Simulation summary

| compound | space group | theory | result |
|---|---|---|---|
| tetragonal LiYO₂ | #141 | r²SCAN+rVV10 | volume of the unit cell 201.9 Å³; number of atoms in the cell 16 |
| trigonal MgB₂I₈ | #164 | SevenNet-l3i5+D3(BJ) (machine-learned potential) | unit cell volume 425.7 Å³; number of formula units Z 1 |
| tetragonal strontium lead telluride Sr₄PbTe₅ | #139 | PET-MAD-S 1.6 (machine-learned potential) | unit cell volume 738.3 Å³; number of formula units Z 2; volume per atom 36.92 Å³ |
| D022-TiGa3 | I4/mmm | GGA-PBEsol | cell volume V (Z = 2) 121.7 Å³; volume per atom 15.21 Å³ |
| BeGa2O4 | I-42d | r²SCANh | conventional cell volume (Z = 4) 279.4 Å³ |
| rhombohedral KBC₇ | #166 | r2SCAN meta-GGA | unit-cell volume (hexagonal axes, Z = 6) 715.0 Å³ |
| rhombohedral calcium cadmium zinc sulfide CaCd₂ZnS₄ | #160 | DFT-LDA | unit cell volume (hexagonal axes) 577.1 Å³; number of atoms in the cell 24; volume per atom 24.05 Å³ |
| tetragonal lithium cadmium tin sulfide Li₂CdSnS₄ | #121 | HSE06 hybrid DFT | unit-cell volume (Z = 2) 363.4 Å³ |
| Ba2SrPbTe4 | P2/m | PET-OMat-S (machine-learned potential) | cell volume 325.0 Å³; number of formula units Z 1; volume per atom 40.62 Å³ |
| tetragonal sodium strontium bismuth iodide NaSrBiI₂ | #139 | r²SCAN+rVV10 | unit cell volume (20 atoms) 691.0 Å³ |
| rhombohedral bismuth zinc palladium oxide Bi₂ZnPdO₆ | #146 | r2SCAN meta-GGA | cell volume V (hexagonal axes) 379.5 Å³; number of formula units Z 3 |
| orthorhombic vanadium chromium gallium boride VCr₂GaB₄ | #47 | GGA-PBEsol | unit cell volume (8 atoms) 69.29 Å³ |
| Ir10Cu2Au16Be12Cd2Al3 | C2/m | r2SCAN meta-GGA | cell volume 1234 Å³; number of atoms in the cell 90 |
| tetragonal TiAgGa₂ intermetallic | #123 | DFT-LDA | cell volume (Z = 1) 60.31 Å³; volume per atom 15.08 Å³ |
| monoclinic bismuth selenide Bi₄Se₃ | #12 | optPBE-vdW | conventional cell volume 460.5 Å³; number of formula units Z 2 |
| orthorhombic magnesium cadmium zinc oxide MgCd₂ZnO₄ | #74 | r²SCAN+rVV10 | unit cell volume 356.8 Å³; number of formula units Z 4 |
| tetragonal Ca₂Mg₂GeSi | #99 | r2SCAN meta-GGA | cell volume (6 atoms) 140.6 Å³; volume per atom 23.44 Å³ |
| orthorhombic SrZn₄Al intermetallic | #65 | GGA-PBEsol | unit-cell volume (Z = 2) 217.6 Å³; volume per atom 18.13 Å³ |
| antifluorite Mg2Ge | Fm-3m | MACE-MPA-0 (machine-learned potential) | unit cell volume (Z = 4) 260.5 Å³ |
| orthorhombic sodium peroxide | #62 | r2SCAN meta-GGA | unit cell volume 194.7 Å³; number of atoms in the cell 16 |
| monoclinic indium gallium nitride In₅GaN₆ | #8 | SevenNet-l3i5 (machine-learned potential) | unit-cell volume (24 atoms) 368.1 Å³; volume per atom 15.34 Å³ |
| monoclinic rubidium aluminum chromium oxide Rb₂AlCrO₄ | #5 | GGA-PBE | cell volume V 528.0 Å³; number of formula units Z 4 |
| rhombohedral Hf₈B₃Te₆ | #166 | r²SCAN+rVV10 | unit cell volume (hexagonal axes) 1061 Å³; number of atoms in the cell 51 |
| Ba10Bi4O3 | I4/mmm | r²SCAN+rVV10 | cell volume 1150 Å³; number of formula units Z 2; volume per atom 33.83 Å³ |